First-principles data

Sr4Mn3O8Cl2 in I4/mmm (T = 600 K) was studied in r2SCAN+U+rVV10, where its lattice thermal conductivity (k_L) equals 2.8 W/m-K, its lattice thermal conductivity κ_pure of isotopically pure material equals 2.8 W/m-K, its κ_L at 100 nm grain size equals 2.6 W/m-K, its lattice thermal diffusivity α_L equals 1.0 mm²/s, its volumetric heat capacity at constant volume equals 2.83 MJ/(m³ K) and its heat-capacity-weighted anharmonic linewidth-to-frequency ratio in percent equals 5.8.